Calculated properties

DFT (r2SCAN) gives Al₂Ag₆Y in P4/mmm an energy above hull of 58 meV/atom, a cohesive energy of 3.34 eV/atom, a states at Fermi level of 0.43 per eV per atom, an unenhanced Sommerfeld coefficient of 9.09 mJ/(mol K²) and a density of 7.77 g/cm³. PBEsol+DMFT gives anti-CdI2-type dititanium oxide (Ti2O) an electronic heat capacity coefficient γ of 3.036 mJ/(mol K²). PBEsol+DMFT gives Co₃NbSi₂ in P4/mmm (on the lattice of NbCo3Al2) an electronic heat capacity coefficient γ of 20.982 mJ/(mol K²). r2SCAN+rVV10 predicts that Hf–La–O–N glass (29 at.% Hf, 10.2 at.% La, 35.9 at.% O and 24.9 at.% N) (remark: a learned potential made the glass) has a vibrational entropy at 300 K of 2.72 k_B per atom and a zero-point energy of 62.5 meV/atom. DFT (r2SCAN) gives Ge(PO4)F in Pnma an isochoric heat capacity (50 K) of 11.2 J/(mol K), an isochoric heat capacity (100 K) of 39.2 J/(mol K), an isochoric heat capacity (200 K) of 85.4 J/(mol K), an isochoric heat capacity (298 K) of 113.4 J/(mol K), an isochoric heat capacity (600 K) of 150.5 J/(mol K) and an isochoric heat capacity (1000 K) of 164.5 J/(mol K). DFT (r2SCAN) predicts that VMoCr2 in F-43m has an energy above hull of 121 meV/atom, a cohesive energy of 4.26 eV/atom, a states at Fermi level of 0.91 per eV per atom, an unenhanced Sommerfeld coefficient of 8.60 mJ/(mol K²) and a density of 7.68 g/cm³. PBEsol+DMFT predicts that a (110) slab of Au₄Nb in I4/m (13.5 Å film) has an electronic heat capacity coefficient γ of 8.570 mJ/(mol K²). r2SCAN+rVV10 predicts that NiLa₂As in Cmcm has an energy above hull of 79 meV/atom, a cohesive energy of 5.07 eV/atom, a states at Fermi level of 0.61 per eV per atom, an unenhanced Sommerfeld coefficient of 5.76 mJ/(mol K²) and a density of 6.28 g/cm³.